DFT results

Task: estimate the r2SCAN result for NbCu2 intermetallic (P6/mmm, no. 191).
Answer: E_above_hull 0.0 meV/atom, cohesive energy 4.76 eV atom⁻¹, electronic DOS g(E_F) 0.25 per eV per atom, bare Sommerfeld coefficient 1.80 mJ/(mol K²) and density ρ 9.02 g cm⁻³